Simulation summary

compound; space group; functional; MAE density [MJ/m³]; magnetic anisotropy energy (MAE) [meV per magnetic atom]; magnetocrystalline anisotropy field μ₀H_A [T]; magnetic hardness parameter κ; upper limit of the energy product [kJ/m³]; spin magnetization [T]
MnCo2; P-3m1; r2SCAN + spin-orbit coupling; 1.85; 0.14; 2.0; 0.64; 1117; 2.37